Simulation summary

We ran vdW-DF3-opt2 on Ba₂Sr₂CaO₅ (space group Cm) and found that its cell volume V is 362.6 Å³, its number of formula units Z is 2 and its volume per atom is 18.13 Å³. When Cs2Pb2Cl5Br (space group Amm2) is calculated with r2SCAN+SOC, the cell volume V (20 atoms) is 730.3 Å³. We ran r²SCAN on cesium hexafluorobismuthate (space group R-3) and found that its unit cell volume (hexagonal axes) is 449.0 Å³ and its number of formula units Z is 3. We ran r²SCAN on LaSeS (space group P2₁/c) and found that its volume of the unit cell is 295.6 Å³ and its number of atoms in the cell is 12. We ran r²SCAN on Sr₃BiO₅ (space group P1) and found that its unit cell volume is 327.2 Å³ and its number of atoms in the cell is 18. We ran r2SCAN+rVV10 on Fr₂KTaPo₄ (space group I-42m) and found that its volume of the conventional unit cell (16 atoms) is 758.7 Å³. We ran PW91 on HfTaCN (space group P4/mmm) and found that its unit cell volume is 45.95 Å³ and its number of formula units Z is 1. When MnPt₄Li₃ (space group Pmmm) is calculated with GGA-PBEsol, the unit cell volume (8 atoms) is 106.8 Å³ and the volume per atom is 13.36 Å³. We ran r²SCAN on CaNi2Sn (space group Pmma) and found that its conventional cell volume (Z = 2) is 145.4 Å³. When GeTaCSn (space group P3m1) is calculated with PET-OMAD-S (machine-learned potential), the unit cell volume (4 atoms) is 71.86 Å³. When CaSnF₆ (space group Fm-3m) is calculated with GGA-PBEsol, the unit-cell volume (32 atoms) is 600.2 Å³ and the volume per atom is 18.76 Å³. We ran SevenNet-0 (machine-learned potential) on Lu2TaBiO8 (space group C2) and found that its conventional cell volume is 302.2 Å³, its number of formula units Z is 2 and its volume per atom is 12.59 Å³. We ran r²SCAN on Hf₃GaC (space group Cmcm) and found that its unit cell volume (Z = 4) is 339.0 Å³. We ran GGA-PBEsol on La₂FeCoO₆ (space group R-3) and found that its unit-cell volume (hexagonal axes, Z = 3) is 333.6 Å³ and its volume per atom is 11.12 Å³. We ran r²SCAN on Co5RuGe2Si (space group Amm2) and found that its unit cell volume is 215.2 Å³ and its number of formula units Z is 2. We ran r²SCAN on PtPdCd (space group C2/m) and found that its volume of the unit cell is 195.8 Å³, its number of atoms in the cell is 12 and its volume per atom is 16.31 Å³. When CuGa₂S₃Br (space group Cm) is calculated with r²SCAN, the volume of the unit cell is 303.0 Å³, the number of atoms in the cell is 14 and the volume per atom is 21.64 Å³. When Li₃BaF₅ (space group R3m) is calculated with r²SCAN, the cell volume (hexagonal axes, Z = 6) is 618.3 Å³ and the volume per atom is 11.45 Å³. We ran MS2 on Pd₃In (space group Pm-3m) and found that its volume of the conventional unit cell (Z = 1) is 62.69 Å³. When FeCo₃ (space group Immm) is calculated with r²SCAN, the cell volume V (8 atoms) is 89.44 Å³ and the volume per atom is 11.18 Å³. We ran r²SCAN on DyNi₂O₆ (space group P-31m) and found that its unit cell volume (Z = 1) is 95.55 Å³. When TaW₂Mo₂ (space group R-3m) is calculated with r2SCAN+SOC, the volume of the unit cell (hexagonal axes, Z = 3) is 242.4 Å³ and the volume per atom is 16.16 Å³. We ran r²SCAN on Na₂SnWO₆ (space group R-3) and found that its unit-cell volume (hexagonal axes, 30 atoms) is 351.1 Å³ and its volume per atom is 11.70 Å³. When Na₂Mg₂AsBi (space group P4mm) is calculated with LDA, the cell volume V is 147.0 Å³ and the number of atoms in the cell is 6. When Heusler Ni₂HfAl is calculated with GGA-PBEsol, the unit cell volume (Z = 4) is 218.4 Å³. We ran r²SCAN on Ni₈Rh₂Sn (space group C2/m) and found that its conventional cell volume (22 atoms) is 263.3 Å³. When In₃Ga₂P₅ (space group C2) is calculated with r²SCAN, the cell volume V is 467.3 Å³ and the number of formula units Z is 2. We ran r²SCAN on La₂Ru₂In (space group C2/c) and found that its cell volume V is 477.6 Å³ and its number of atoms in the cell is 20. We ran SevenNet-0 (machine-learned potential) on In₅P₄As (space group I-4m2) and found that its unit cell volume is 539.2 Å³ and its number of atoms in the cell is 20. We ran PET-OMat-S (machine-learned potential) on Co₄Ni₈Cu (space group C2/m) and found that its unit cell volume (26 atoms) is 282.1 Å³. When Gd2Pd2Ge (space group Fdd2) is calculated with PBE+U, the unit cell volume (40 atoms) is 856.8 Å³. We ran r²SCAN on rock-salt tantalum carbide and found that its volume of the unit cell (8 atoms) is 89.17 Å³.